[HSE06 hybrid DFT] ordered Pt5Sn0.5Ge0.5 [P-1]: heat of formation = -0.3 eV/atom
[RPA@r2SCAN] TaWNiAl [F-43m]: heat of formation = 0.0 eV/atom